DFT results

α-NaOH (Cmcm, orthorhombic), conduction electrons | HSE06 + SOC | highest power factor over relaxation time (300 K): 3.0 ×10¹⁰ W/(m K² s) | highest power factor over relaxation time (600 K): 8.2 ×10¹⁰ W/(m K² s) | highest power factor over relaxation time (900 K): 15 ×10¹⁰ W/(m K² s)
monoclinic Na$_{2}$Sn(C$_{2}$O$_{4}$)$_{2}$ (C2/c, monoclinic), conduction electrons | HSE06 + SOC | highest power factor over relaxation time (300 K): 7.7 ×10¹⁰ W/(m K² s) | highest power factor over relaxation time (600 K): 10 ×10¹⁰ W/(m K² s) | highest power factor over relaxation time (900 K): 11 ×10¹⁰ W/(m K² s)
triclinic Na$_{2}$Cd$_{3}$(P$_{2}$O$_{7}$)$_{2}$ (P-1, triclinic), conduction electrons | HSE06 + SOC | highest power factor over relaxation time (300 K): 2.9 ×10¹⁰ W/(m K² s) | highest power factor over relaxation time (600 K): 7.9 ×10¹⁰ W/(m K² s) | highest power factor over relaxation time (900 K): 14 ×10¹⁰ W/(m K² s)
cubic perovskite CsYbF3 (Pm-3m), electrons | r²SCAN + SOC (remark: The undoped crystal's own electrons and holes change the coefficient by 10 μV/K or more up to 10²⁰ per cm³ at 300 K, up to 10²⁰ at 600 K and up to 10²¹ at 900 K, and the second set's often at heavier doping and lower temperature too. Those values hang on the gap, and on giving electrons and holes the same relaxation time. r2SCAN can close a real gap. HSE06 gives these bands a gap of 1.18 eV) | highest power factor over relaxation time (300 K): 5.4 ×10¹⁰ W/(m K² s) | highest power factor over relaxation time (600 K): 5.6 ×10¹⁰ W/(m K² s) | highest power factor over relaxation time (900 K): 9.4 ×10¹⁰ W/(m K² s)